| formula | symmetry | case | method | remark | result |
|---|---|---|---|---|---|
| Ga1 Mn1 Pt2 | I4/mmm | - | r2SCAN | - | magnetic moment on the platinum atom 0.19 Bohr magnetons; magnetic moment on the manganese atom 3.99 Bohr magnetons; magnetic moment on the gallium atom -0.04 Bohr magnetons |
| ferroelectric lithium niobate | R3c | titanium interstitial (Ti_i) | HSE06 | - | transition level (+4/+3) above Ev 3.73 eV; transition level (+4/+3) below Ec 1.40 eV; triple donor level (+3/+2) above Ev 4.15 eV; triple donor level (+3/+2) below Ec 0.98 eV |
| Cs3AuHF | P21/m | - | r²SCAN+rVV10 | - | hull distance 57 meV atom⁻¹; cohesion energy 2.68 eV per atom; ρ_calc 4.95 g/cm³; E_form (SOC) -1.102 eV per atom |
| Co2 Sb2 Sc1 Ta1 | Pmn21 | n-type carriers | r²SCAN + spin-orbit coupling | The undoped crystal's own electrons and holes change the coefficient by 10 μV/K or more up to 10¹⁹ per cm³ at 900 K, and the second set's often at heavier doping and lower temperature too. Those values hang on the gap, and on giving electrons and holes the same relaxation time. HSE06 gives these bands a gap of 1.21 eV | Seebeck coefficient at 300 K and a carrier concentration of 1e+18 cm⁻³ -628 uV/K; Seebeck coefficient at 300 K and a carrier concentration of 1e+19 cm⁻³ -431 uV/K; Seebeck coefficient at 300 K and a carrier concentration of 1e+20 cm⁻³ -247 uV/K; Seebeck coefficient at 300 K and a carrier concentration of 1e+21 cm⁻³ -98 uV/K |